DFT results

According to DFT (r2SCAN), UPtGe (Pnma, no. 62) has a formation energy relative to the convex hull of 0.0 meV per atom, a cohesion energy of 5.87 eV atom⁻¹, a total density of states (TDOS) at E_F of 0.56 per eV per atom, an unrenormalized Sommerfeld coefficient γ_0 of 3.99 mJ/(mol K²), a ρ of 13.94 g/cm^3 and a formation energy with SOC of -0.859 eV atom⁻¹.
At the DFT (r2SCAN) level, La₄Cd₃In (R3̄m, no. 166) shows a formation energy relative to the convex hull of 5 meV per atom, a cohesion energy of 3.11 eV atom⁻¹, a total density of states (TDOS) at E_F of 0.94 per eV per atom, an unrenormalized Sommerfeld coefficient γ_0 of 17.84 mJ/(mol K²) and a ρ of 6.83 g/cm^3.
According to DFT (r2SCAN), Y₈CuSe₄S₃ (R3̄m, no. 166) has a formation energy relative to the convex hull of 8 meV per atom, a cohesion energy of 5.40 eV atom⁻¹, a total density of states (TDOS) at E_F of 0.57 per eV per atom, an unrenormalized Sommerfeld coefficient γ_0 of 21.6 mJ/(mol K²) and a ρ of 5.38 g/cm^3.
According to DFT (r2SCAN), PrMg₂ (Fd3̄m, no. 227) has a formation energy relative to the convex hull of 7 meV per atom, a total density of states (TDOS) at E_F of 0.91 per eV per atom, an unrenormalized Sommerfeld coefficient γ_0 of 6.42 mJ/(mol K²) and a ρ of 3.80 g/cm^3.
At the DFT (r2SCAN) level, Ti₂TaGe (P4/mmm, no. 123) shows a formation energy relative to the convex hull of 117 meV per atom, a cohesion energy of 5.69 eV atom⁻¹, a total density of states (TDOS) at E_F of 0.77 per eV per atom, an unrenormalized Sommerfeld coefficient γ_0 of 7.32 mJ/(mol K²), a ρ of 8.87 g/cm^3 and a formation energy with SOC of -0.389 eV atom⁻¹.
At the DFT (r2SCAN) level, PdZn2 (Cmm2) shows a formation energy relative to the convex hull of 4 meV per atom, a cohesion energy of 2.79 eV atom⁻¹, a total density of states (TDOS) at E_F of 0.17 per eV per atom, an unrenormalized Sommerfeld coefficient γ_0 of 1.20 mJ/(mol K²) and a ρ of 9.39 g/cm^3.
At the DFT (r2SCAN) level, Zr3Co2Si4 (C2/m) shows a formation energy relative to the convex hull of 40 meV per atom, a cohesion energy of 5.83 eV atom⁻¹, a total density of states (TDOS) at E_F of 0.30 per eV per atom, an unrenormalized Sommerfeld coefficient γ_0 of 6.39 mJ/(mol K²) and a ρ of 6.06 g/cm^3.
According to DFT (r2SCAN), TiMoNi₆ (Pmm2, no. 25) has a formation energy relative to the convex hull of 18 meV per atom, a cohesion energy of 5.02 eV atom⁻¹, a total density of states (TDOS) at E_F of 0.76 per eV per atom, an unrenormalized Sommerfeld coefficient γ_0 of 14.24 mJ/(mol K²) and a ρ of 8.96 g/cm^3.
According to DFT (r2SCAN), ordered BaMg₂.₅Zn₁.₅ (Ibam, no. 72) has a formation energy relative to the convex hull of 59 meV per atom, a cohesion energy of 1.80 eV atom⁻¹, a total density of states (TDOS) at E_F of 0.58 per eV per atom, an unrenormalized Sommerfeld coefficient γ_0 of 6.80 mJ/(mol K²) and a ρ of 3.57 g/cm^3.
According to DFT (r2SCAN), NbFePt₄ (C2/m, no. 12) has a formation energy relative to the convex hull of 81 meV per atom, a cohesion energy of 6.15 eV atom⁻¹, a total density of states (TDOS) at E_F of 0.55 per eV per atom, an unrenormalized Sommerfeld coefficient γ_0 of 7.74 mJ/(mol K²), a ρ of 16.95 g/cm^3 and a formation energy with SOC of -0.495 eV atom⁻¹.
At the DFT (r2SCAN) level, Nb₃WMo (C2/m, no. 12) shows a formation energy relative to the convex hull of 3 meV per atom, a cohesion energy of 6.66 eV atom⁻¹, a total density of states (TDOS) at E_F of 0.70 per eV per atom, an unrenormalized Sommerfeld coefficient γ_0 of 8.30 mJ/(mol K²), a ρ of 10.92 g/cm^3 and a formation energy with SOC of -0.074 eV atom⁻¹.
According to r2SCAN+rVV10, Sr₃Ag₆Sb₅ (Pmmn, no. 59) has a formation energy relative to the convex hull of 31 meV per atom, a cohesion energy of 3.30 eV atom⁻¹, a total density of states (TDOS) at E_F of 0.30 per eV per atom, an unrenormalized Sommerfeld coefficient γ_0 of 9.9 mJ/(mol K²), a ρ of 7.17 g/cm^3 and a formation energy with SOC of -0.530 eV atom⁻¹.
According to DFT (r2SCAN), SrMgAu₂ (Pnma, no. 62) has a formation energy relative to the convex hull of 0.0 meV per atom, a cohesion energy of 3.31 eV atom⁻¹, a total density of states (TDOS) at E_F of 0.43 per eV per atom, an unrenormalized Sommerfeld coefficient γ_0 of 4.00 mJ/(mol K²), a ρ of 8.55 g/cm^3 and a formation energy with SOC of -0.729 eV atom⁻¹.
According to DFT (r2SCAN), Pt₃CuZn₄ (I4/mmm, no. 139) has a formation energy relative to the convex hull of 6 meV per atom, a cohesion energy of 3.86 eV atom⁻¹, a total density of states (TDOS) at E_F of 0.23 per eV per atom, an unrenormalized Sommerfeld coefficient γ_0 of 4.40 mJ/(mol K²), a ρ of 13.68 g/cm^3 and a formation energy with SOC of -0.486 eV atom⁻¹.
At the DFT (r2SCAN) level, Sc₃Ga₅ (Cmcm, no. 63) shows a formation energy relative to the convex hull of 0.0 meV per atom, a cohesion energy of 3.94 eV atom⁻¹, a total density of states (TDOS) at E_F of 0.45 per eV per atom, an unrenormalized Sommerfeld coefficient γ_0 of 8.40 mJ/(mol K²) and a ρ of 5.56 g/cm^3.
According to DFT (r2SCAN), YRuIn (P6̄2m, no. 189) has a formation energy relative to the convex hull of 67 meV per atom, a cohesion energy of 4.67 eV atom⁻¹, a total density of states (TDOS) at E_F of 0.84 per eV per atom, an unrenormalized Sommerfeld coefficient γ_0 of 5.91 mJ/(mol K²) and a ρ of 8.00 g/cm^3.
According to DFT (r2SCAN), ordered Ba₀.₇₅Sr₀.₂₅Ag (Pm, no. 6) has a formation energy relative to the convex hull of 4 meV per atom, a cohesion energy of 2.69 eV atom⁻¹, a total density of states (TDOS) at E_F of 0.66 per eV per atom, an unrenormalized Sommerfeld coefficient γ_0 of 3.12 mJ/(mol K²) and a ρ of 5.52 g/cm^3.
According to DFT (r2SCAN), Nb₂CrRu (P4/mmm, no. 123) has a formation energy relative to the convex hull of 49 meV per atom, a cohesion energy of 5.82 eV atom⁻¹, a total density of states (TDOS) at E_F of 0.34 per eV per atom, an unrenormalized Sommerfeld coefficient γ_0 of 3.24 mJ/(mol K²) and a ρ of 9.26 g/cm^3.
At the DFT (r2SCAN) level, CaSc4Zn5 (P4/mmm) shows a formation energy relative to the convex hull of 11 meV per atom, a cohesion energy of 2.92 eV atom⁻¹, a total density of states (TDOS) at E_F of 0.69 per eV per atom, an unrenormalized Sommerfeld coefficient γ_0 of 16.2 mJ/(mol K²) and a ρ of 4.67 g/cm^3.
According to DFT (r2SCAN), La2CoAgGa (P21/m) has a formation energy relative to the convex hull of 89 meV per atom, a cohesion energy of 3.95 eV atom⁻¹, a total density of states (TDOS) at E_F of 0.76 per eV per atom, an unrenormalized Sommerfeld coefficient γ_0 of 9.00 mJ/(mol K²) and a ρ of 6.98 g/cm^3.
According to DFT (r2SCAN), VPd₆Au₅ (Cmmm, no. 65) has a formation energy relative to the convex hull of 0.0 meV per atom, a cohesion energy of 4.04 eV atom⁻¹, a total density of states (TDOS) at E_F of 0.46 per eV per atom, an unrenormalized Sommerfeld coefficient γ_0 of 13.1 mJ/(mol K²), a ρ of 14.58 g/cm^3 and a formation energy with SOC of -0.182 eV atom⁻¹.
According to DFT (r2SCAN), Sr₃In₉Ge₂ (Immm, no. 71) has a formation energy relative to the convex hull of 72 meV per atom, a cohesion energy of 2.84 eV atom⁻¹, a total density of states (TDOS) at E_F of 0.33 per eV per atom, an unrenormalized Sommerfeld coefficient γ_0 of 11.1 mJ/(mol K²) and a ρ of 6.24 g/cm^3.
According to DFT (r2SCAN), ScSe (P63/mmc) has a formation energy relative to the convex hull of 103 meV per atom, a cohesion energy of 5.01 eV atom⁻¹, a total density of states (TDOS) at E_F of 0.27 per eV per atom, an unrenormalized Sommerfeld coefficient γ_0 of 1.26 mJ/(mol K²) and a ρ of 4.97 g/cm^3.
At the DFT (r2SCAN) level, Mg₂CrRh₃ (Cmmm, no. 65) shows a formation energy relative to the convex hull of 0.0 meV per atom, a cohesion energy of 4.26 eV atom⁻¹, a total density of states (TDOS) at E_F of 0.36 per eV per atom, an unrenormalized Sommerfeld coefficient γ_0 of 5.10 mJ/(mol K²) and a ρ of 7.94 g/cm^3.
According to r2SCAN+rVV10, Sn₄Sb₂TeSe (Fmm2, no. 42) has a formation energy relative to the convex hull of 37 meV per atom, a cohesion energy of 3.24 eV atom⁻¹, a total density of states (TDOS) at E_F of 0.44 per eV per atom, an unrenormalized Sommerfeld coefficient γ_0 of 8.40 mJ/(mol K²), a ρ of 6.64 g/cm^3 and a formation energy with SOC of -0.153 eV atom⁻¹.
At the DFT (r2SCAN) level, FePt₂Au (P4/mmm, no. 123) shows a formation energy relative to the convex hull of 31 meV per atom, a cohesion energy of 5.06 eV atom⁻¹, a total density of states (TDOS) at E_F of 0.44 per eV per atom, an unrenormalized Sommerfeld coefficient γ_0 of 4.12 mJ/(mol K²), a ρ of 17.49 g/cm^3 and a formation energy with SOC of -0.186 eV atom⁻¹.
According to DFT (r2SCAN), Sc₂AuZn₃ (Fmmm, no. 69) has a formation energy relative to the convex hull of 1 meV per atom, a cohesion energy of 3.19 eV atom⁻¹, a total density of states (TDOS) at E_F of 0.46 per eV per atom, an unrenormalized Sommerfeld coefficient γ_0 of 6.48 mJ/(mol K²), a ρ of 7.67 g/cm^3 and a formation energy with SOC of -0.552 eV atom⁻¹.
At the DFT (r2SCAN) level, Y₂Sc₄Au₃C₃ (C2/c, no. 15) shows a formation energy relative to the convex hull of 51 meV per atom, a cohesion energy of 5.50 eV atom⁻¹, a total density of states (TDOS) at E_F of 0.57 per eV per atom, an unrenormalized Sommerfeld coefficient γ_0 of 16.2 mJ/(mol K²), a ρ of 7.71 g/cm^3 and a formation energy with SOC of -0.722 eV atom⁻¹.
At the DFT (r2SCAN) level, MgCuAgAu (F4̄3m, no. 216) shows a formation energy relative to the convex hull of 91 meV per atom, a cohesion energy of 3.19 eV atom⁻¹, a total density of states (TDOS) at E_F of 0.28 per eV per atom, an unrenormalized Sommerfeld coefficient γ_0 of 2.68 mJ/(mol K²), a ρ of 10.32 g/cm^3 and a formation energy with SOC of -0.221 eV atom⁻¹.
According to DFT (r2SCAN), Cu₂F₃ (C2/c, no. 15) has a formation energy relative to the convex hull of 112 meV per atom, a cohesion energy of 3.62 eV atom⁻¹, a total density of states (TDOS) at E_F of 0.29 per eV per atom, an unrenormalized Sommerfeld coefficient γ_0 of 3.40 mJ/(mol K²) and a ρ of 5.16 g/cm^3.
According to DFT (r2SCAN), Pt₃Ga₂Ge (P2₁/m, no. 11) has a formation energy relative to the convex hull of 77 meV per atom, a cohesion energy of 5.00 eV atom⁻¹, a total density of states (TDOS) at E_F of 0.25 per eV per atom, an unrenormalized Sommerfeld coefficient γ_0 of 3.54 mJ/(mol K²), a ρ of 13.75 g/cm^3 and a formation energy with SOC of -0.536 eV atom⁻¹.
According to DFT (r2SCAN), Sr5Ga4 (C2/m) has a formation energy relative to the convex hull of 51 meV per atom, a cohesion energy of 2.67 eV atom⁻¹, a total density of states (TDOS) at E_F of 0.59 per eV per atom, an unrenormalized Sommerfeld coefficient γ_0 of 12.42 mJ/(mol K²) and a ρ of 4.05 g/cm^3.